Formula & Space group & Method & States at Fermi level with spin-orbit coupling [per eV per atom] & Cohesive energy with spin-orbit coupling [eV/atom] \\
\hline
Zr2Pt3Zn & P4mm & r2SCAN & 0.36 & 5.67 \\